First-principles data

At the PBEsol level, LiAu3 (space group P6_3/mmc) shows a unit cell volume of 127.2 Å³ and a number of atoms in the cell of 8. At the r2SCAN+rVV10 level, NaIO3 (space group Pc) shows a unit cell volume (10 atoms) of 159.8 Å³. According to r2SCAN+rVV10, CdSn3Zn2O6 (space group Cmm2) has a volume of the unit cell of 403.0 Å³ and a number of formula units Z of 2. At the PBE level, CsNa2Lu3F12 (space group P3) shows a volume of the unit cell of 242.1 Å³, a number of atoms in the cell of 18 and a volume per atom of 13.45 Å³. According to r²SCAN, ZnOs2O6 (space group P4_2/mnm) has a conventional cell volume of 194.9 Å³ and a number of formula units Z of 2. At the r²SCAN level, Ca4ZnO5 (space group I4) shows a volume of the conventional unit cell of 260.4 Å³ and a number of atoms in the cell of 20. According to r²SCAN, K5LiSbAs (space group R3m) has a cell volume V (hexagonal axes) of 842.5 Å³ and a number of formula units Z of 3. According to PBEsol, monoclinic Ba2BiTaO6 has a volume of the conventional unit cell (Z = 2) of 310.4 Å³ and a volume per atom of 15.52 Å³. According to PBEsol, InAl2PAs2 (space group Imm2) has a unit cell volume of 282.9 Å³, a number of atoms in the cell of 12 and a volume per atom of 23.58 Å³. At the LDA level, Nb3Hg (space group Pm-3n) shows a unit cell volume (8 atoms) of 139.6 Å³ and a volume per atom of 17.45 Å³. At the HSE06 level, SrNiRuSi2 (space group F222) shows a unit-cell volume (Z = 4) of 346.4 Å³. According to r²SCAN, TiAgGa2 (space group P-6m2) has a unit cell volume (4 atoms) of 65.41 Å³. At the SevenNet-l3i5 (machine-learned potential) level, wurtzite-derived Zn3MoN4 shows a cell volume V (16 atoms) of 200.5 Å³ and a volume per atom of 12.53 Å³. According to WC, SrLiP (space group P6_3/mmc) has a volume of the unit cell (Z = 2) of 130.8 Å³. According to r²SCAN, AlTi3N4 (space group Pm-3m) has a unit cell volume of 74.16 Å³, a number of atoms in the cell of 8 and a volume per atom of 9.270 Å³. According to r²SCAN, Li3PdPu2Se6 (space group C2/m) has a unit-cell volume of 536.9 Å³, a number of formula units Z of 2 and a volume per atom of 22.37 Å³.